DFT results

r2SCAN+rVV10 predicts that orthorhombic BiInLa2 in Cmcm, #63 has a maximum ρλ over the transport axes of 251 ×10⁻¹⁶ Ω m².

HSE06 gives a (100)-oriented surface of triclinic SnNi8As2 in P-1, #2 (8.2 Å thin film) a calculated energy band gap of 0.00 eV.

r2SCAN+rVV10 predicts that the WC (10-10) [P-6m2]/Sb2Se3 (100) [Pnma] interface (remark: this method failed a lab check: work of separation) has an interfacial work of separation of 0.82 J m⁻².

HSE06 gives tetragonal VRb2F4 in I4/mmm, #139 (+0.5% isotropic strain within the (001) plane) a net spin moment of 0.00 Bohr magnetons per atom.